Crystal & Space group & Case & Theory & Result \\
\hline
orthorhombic Ba2 Pt3 & Cmce, No. 64 & - & DFT-r2SCAN & field gradient Vzz (Ba) -8.86 ×10²¹ V/m²; field gradient's asymmetry (Ba) 0.56; quadrupole coupling size (Ba) 50.6 MHz; highest NQR line (Ba) 26.6 MHz \\
Ti5Pt4NiGe5 & R3m & - & DFT-PBEsol & mean electron mass 2.28 m_e \\
tetragonal B4 Rh4 Th1 & P42/nmc, No. 137 & (100) surface, a half-occupied layer of Rh termination above B & DFT-r2SCAN & tensile surface stress averaged over directions 1.5 N/m \\
rhombohedral Cl12 Re1 Tl6 & R-3, No. 148 & - & r2SCAN+rVV10 & sizes of spin moments (with spin-orbit coupling, Re) 1.22 μB; net spin moment (with spin-orbit coupling) 0.96 μB per formula unit \\